{"formula": "Ga₇NP₃Sb₃", "sg": "No. 160", "xc": "r2SCAN meta-GGA", "unit cell volume (hexagonal axes) [Å³]": 944.3, "number of atoms in the cell": 42}
{"formula": "chalcopyrite AgAlS₂", "sg": "No. 122", "xc": "PET-MAD-S 1.6 (machine-learned potential)", "unit cell volume [Å³]": 340.4, "number of formula units Z": 4, "volume per atom [Å³]": 21.28}
{"formula": "Lu₂S₃", "sg": "No. 11", "xc": "PET-MAD-S 1.6 (machine-learned potential)", "unit cell volume [Å³]": 242.2, "number of formula units Z": 2}
{"formula": "RbHSe", "sg": "P21/m", "xc": "rev-vdW-DF2", "unit cell volume (Z = 2) [Å³]": 171.7, "volume per atom [Å³]": 28.62}
{"formula": "TaW₆Mo", "sg": "No. 123", "xc": "r²SCAN+rVV10", "unit cell volume [Å³]": 127.7, "number of atoms in the cell": 8, "volume per atom [Å³]": 15.96}
{"formula": "SrAl₂ZrO₆", "sg": "No. 121", "xc": "DFT (PBEsol)", "unit cell volume (Z = 2) [Å³]": 201.7}
{"formula": "BeZnGeTe₄", "sg": "No. 82", "xc": "WC", "unit cell volume (Z = 2) [Å³]": 385.2, "volume per atom [Å³]": 27.51}
{"formula": "RbHCl₂", "sg": "No. 166", "xc": "r²SCAN+rVV10", "unit cell volume (hexagonal axes, 12 atoms) [Å³]": 405.5}
{"formula": "WS₂", "sg": "No. 194", "xc": "DFT-LDA", "unit cell volume [Å³]": 102.6, "number of formula units Z": 2}
{"formula": "InGaNAs", "sg": "P3m1", "xc": "TPSS", "unit cell volume (Z = 1) [Å³]": 75.79}
{"formula": "GaMoO₃", "sg": "No. 15", "xc": "r²SCAN+U", "unit cell volume (Z = 8) [Å³]": 520.0, "volume per atom [Å³]": 13.00}
{"formula": "SrCu₂SiSe₄", "sg": "No. 23", "xc": "DFT (PBE)", "unit cell volume [Å³]": 387.4, "number of formula units Z": 2}
{"formula": "ZrCl", "sg": "R-3m", "xc": "DFT-LDA", "unit cell volume (hexagonal axes, 12 atoms) [Å³]": 253.2, "volume per atom [Å³]": 21.10}
{"formula": "CaZn₂Ga₂", "sg": "No. 69", "xc": "r2SCAN meta-GGA", "unit cell volume (Z = 4) [Å³]": 374.9}
{"formula": "Mg₂Cd₃Se₂Te₃", "sg": "No. 44", "xc": "DFT (PBEsol)", "unit cell volume [Å³]": 623.8, "number of atoms in the cell": 20}
{"formula": "LiAlSe2", "sg": "I-42d", "xc": "DFT (PBEsol)", "unit cell volume [Å³]": 369.6, "number of formula units Z": 4, "volume per atom [Å³]": 23.10}
{"formula": "ThRhAs", "sg": "No. 111", "xc": "r2SCAN meta-GGA", "unit cell volume (12 atoms) [Å³]": 279.4}
{"formula": "tetragonal GeO₂", "xc": "PET-OMAD-S (machine-learned potential)", "unit cell volume [Å³]": 56.51, "number of atoms in the cell": 6}
{"formula": "TiTaN", "sg": "No. 129", "xc": "DFT-LDA", "unit cell volume (Z = 2) [Å³]": 73.00}
{"formula": "DyNi₄Si", "sg": "No. 65", "xc": "r2SCAN meta-GGA", "unit cell volume [Å³]": 158.6, "number of atoms in the cell": 12}
{"formula": "Hf₃ZrRh₂", "sg": "No. 99", "xc": "mBEEF", "unit cell volume [Å³]": 109.7, "number of formula units Z": 1}
{"formula": "In", "sg": "Im-3m", "xc": "DFT (PBE)", "unit cell volume (2 atoms) [Å³]": 55.48}
{"formula": "Pb2Sn2SeS2Te", "sg": "Cm", "xc": "r²SCAN+rVV10", "unit cell volume (16 atoms) [Å³]": 446.6}
{"formula": "Ge₂Pb₇C₃", "sg": "No. 8", "xc": "PET-MAD-S 1.6 (machine-learned potential)", "unit cell volume [Å³]": 597.0, "number of formula units Z": 2}